DFT results

PBEsol, fully quasi-harmonic gives Ta₄HoC₅ (I4/m) a mean linear thermal expansion at 300 K in the full quasi-harmonic approximation by PBEsol of 6.4 10⁻⁶/K.
GGA-PBEsol predicts that RuV₁₄As (Pm3̄m) has a mean linear thermal expansion at 300 K in the full quasi-harmonic approximation by PBEsol of 8.2 10⁻⁶/K and a share of the other modes' expansion at 300 K that stiffening modes cancel, by PBEsol of 0.0 %.